Calculated properties

Within hybrid DFT (HSE06), KTlWS4 in P2_1/m, No. 11 is found to have a calculated band gap of 2.63 eV.
Within r2SCAN with spin–orbit coupling, SrCrSn2F8 in Pmmm is found to have an orbital moments (spins along a, Cr) of -0.039 μB.
A (110)-oriented surface of HfNiCuIn in F-43m, No. 216 (top layer HfNiCuIn, then HfNiCuIn) was studied in DFT (r2SCAN), where its surface energy equals 1.73 J/m².
perovskite GdVO3 was studied in r2SCAN+U, where its electrons per atom (filled shells, Gd 5d) equals 1.2, its band centre from the valence band top (filled shells, Gd 5d) equals -4.91 eV, its electrons per atom (filled shells, Gd 4f) equals 7.1, its band centre from the valence band top (filled shells, Gd 4f) equals -4.40 eV, its electrons per atom (filled shells, V 3d) equals 3.1 and its band centre from the valence band top (filled shells, V 3d) equals -2.69 eV.
RuRh2 in I4/mmm, No. 139 was studied in DFT (r2SCAN), where its states at the Fermi level equals 0.93 per eV per atom.
Within Eliashberg theory (on r2SCAN's linear response, with PBEsol's spin-orbit correction), delta-Ni3Sb is found to have a Sommerfeld coefficient γ in r2SCAN, with any correction for spin-orbit coupling of 8.28 mJ/(mol K²), a superconducting temperature by anisotropic Eliashberg theory in r2SCAN, with any correction for spin-orbit coupling of 0.0 K, an electron-phonon coupling λ in r2SCAN, with any correction for spin-orbit coupling of 0.23, a superconducting temperature by isotropic Eliashberg theory in r2SCAN, with any correction for spin-orbit coupling of 0.0 K, a product of λ and the phonons' mean square energy of 78 meV² and a logarithmic mean energy of the phonons that couple in r2SCAN, with any correction for spin-orbit coupling of 16.3 meV.
Within DFT (LDA), a nickel-on-platinum substitution in Y2PtSi3 in P6/mmm, No. 191 (1 in every 4 substituted) is found to have a density of states within about 0.4 eV of the Fermi level of 0.355 states/eV per atom.
CuZr2O5 in P2_12_12_1, No. 19 was studied in DFT (r2SCAN), where its net moment equals 0.00 μB per atom.
Within DFT (r2SCAN), Cs3Ca2MgCl9 in P-3m1, No. 164 is found to have a r2SCAN gap without the coupling of 6.23 eV.
Within r2SCAN+rVV10, CaLaCuTe3 in Cmcm, No. 63 is found to have a hole mass (along c) of 0.56 m_e, a hole mass (along b) of 1.4 m_e and a hole mass (along a) of 1.5 m_e.
Ag4InF7 in P-1 was studied in DFT (r2SCAN), where its mean electron mass equals 0.56 electron masses.
Within DFT (r2SCAN), Ba2Pd2Ag in Immm, No. 71 is found to have an elastic constant (C11) of 84.3 GPa, an elastic constant (C12) of 44.6 GPa, an elastic constant (C13) of 32.3 GPa, an elastic constant (C22) of 70.2 GPa, an elastic constant (C23) of 30.9 GPa and an elastic constant (C33) of 76.6 GPa.
Within MACE-MPA-0 (machine-learned potential), V2RhNi8 in C2/m, No. 12 is found to have a lowest optical phonon at the zone centre (negative if imaginary) of 127.6 cm⁻¹.
YIr2B2 in Fddd, No. 70 was studied in DFT (r2SCAN) (remark: has imaginary modes; without LO-TO splitting), where its top optical phonon equals 837 cm⁻¹.
Pd6GaAl2 in P4_2/mnm, No. 136 was studied in DFT (r2SCAN), where its nearest neighbours (Pd–Ga) equals 2.51 Å and its nearest neighbours (Pd–Al) equals 2.58 Å.
Zr12In2SnBi in Fm-3, No. 202 was studied in PET-MAD-S 1.6 (machine-learned potential), where its volume equals 22.7 Å³ per atom.
A nitrogen-on-phosphorus substitution in Na2Ge3P3 in C2/m, No. 12 (4i site at (0.44, 0, 0.13), under the growth conditions most favorable for the defect) was studied in r2SCAN with HSE06 band edges, where its formation energy with Fermi level in mid gap equals 1.47 eV.
CaZnSn in P6_3mc, No. 186 was studied in Eliashberg theory (on r2SCAN's linear response, with PBEsol's spin-orbit correction), where its Sommerfeld coefficient γ in r2SCAN, with any correction for spin-orbit coupling equals 0.65 mJ/(mol K²), its superconducting temperature by anisotropic Eliashberg theory in r2SCAN, with any correction for spin-orbit coupling equals 0.0 K, its electron-phonon coupling λ equals 0.09, its superconducting temperature by isotropic Eliashberg theory equals 0.0 K, its product of λ and the phonons' mean square energy in r2SCAN, with any correction for spin-orbit coupling equals 23 meV² and its logarithmic mean energy of the phonons that couple in r2SCAN, with any correction for spin-orbit coupling equals 12.7 meV.
Ba2SnO2Se2 in I4/mmm, No. 139 was studied in hybrid DFT (HSE06), where its electronic permittivity equals 5.57, its refractive index equals 2.36, its birefringence equals 0.187, its reflectance below the gap equals 0.164 and its electronic polarisability equals 22.8 Å³ per formula unit.
Within r2SCAN+U, Rb4AgNp3O12 in Im-3m, No. 229 is found to have a states at the Fermi level per eV per atom of its element (Ag 4d) of 0.79, a states at the Fermi level per eV per atom of its element (Np 6d) of 0.006, a states at the Fermi level per eV per atom of its element (Np 5f) of 0.22 and a states at the Fermi level per eV per atom of its element (O 2p) of 0.13.
Within r2SCAN+rVV10, AuSbTe2 in R-3m, No. 166 is found to have an electrons per atom (filled shells, Te 5s) of 1.9, a band centre from the Fermi level (filled shells, Te 5s) of -11.78 eV, an electrons per atom (filled shells, Te 5p) of 4.2 and a band centre from the Fermi level (filled shells, Te 5p) of -3.61 eV.
Ag2Au3Al in Cmmm, No. 65 was studied in DFT (r2SCAN), where its elastic constant (C44) equals 43.1 GPa, its elastic constant (C55) equals 54.3 GPa and its elastic constant (C66) equals 5.3 GPa.
Ta7Fe3B8 in P6/mmm, No. 191 was studied in DFT (r2SCAN), where its mean interband ε2 from 800 to 2500 nm equals 41.
Within DFT (r2SCAN), Rb2LaNpO6 in Fm-3m is found to have a calculated least direct gap of 1.36 eV and a calculated band gap with spin-orbit coupling of 0.95 eV.
CuVO3F in P-1, No. 2 was studied in r2SCAN+U, where its energy above hull equals 0.0 meV/atom and its density equals 4.59 g/cm³.
Cs2PaTeI5 in I4mm, No. 107 was studied in r2SCAN+rVV10 shifted to the HSE06 gap, where its refractive index at 589 nm (across c) equals 2.28 and its refractive index at 589 nm (along c) equals 2.51.
Cu2Fe3V(PO4)6 in P1, No. 1 was studied in r2SCAN+U, where its energy above hull equals 49 meV/atom and its density equals 3.54 g/cm³.
A neutral carbon monovacancy in Y3C4 in P4/mnc, No. 128 (8h position, fractional coordinates 0.11, 0.7, 0, under carbon-rich conditions) was studied in DFT (r2SCAN), where its defect formation energy equals 0.86 eV.
Bi2MoO4(TeO3)2 in C2/c, No. 15 was studied in r2SCAN+rVV10, where its energy above hull equals 0.0 meV/atom, its cohesive energy equals 4.52 eV/atom, its density equals 7.21 g/cm³ and its formation energy with spin-orbit coupling equals -1.466 eV/atom.
Sr3LaP3 in P2_13, No. 198 (at T = 300 K) was studied in r2SCAN+rVV10, where its cubic forces at classical thermal displacements percent of harmonic equals 16, its four phonon percent of heat carrying phonons scattering equals 7 and its tunnelling percent of conductivity equals 13.
Within DFT (r2SCAN), LaPtIn4Ga2 in P4/mmm, No. 123 (under biaxial strain of -1.5% in the (001) plane) is found to have a strain normal to the (001) plane of 1.447 %.
Within r2SCAN+rVV10, Na3Tl2NbSe6 in C2/m, No. 12 is found to have a reflectance (450 nm) of 22 %, a reflectance (550 nm) of 28 %, a reflectance (633 nm) of 31 % and a reflectance (650 nm) of 31 %.